Simulation summary

Task: estimate the r2SCAN meta-GGA result for NiSrGeH in P4/nmm, No. 129.
Answer: cell volume 140.6 Å³ and number of formula units Z 2

Task: estimate the r2SCAN meta-GGA result for SnHf3 in Cmcm, No. 63.
Answer: cell volume 342.4 Å³, number of atoms in the cell 16 and volume per atom 21.40 Å³

Task: estimate the r2SCAN meta-GGA result for FeCoAl3 in C2/m.
Answer: unit cell volume (Z = 4) 241.4 Å³

Task: estimate the PET-MAD-S 1.6 (machine-learned potential) result for ZrMoCS in P-6m2.
Answer: conventional cell volume 228.3 Å³, number of formula units Z 4 and volume per atom 14.27 Å³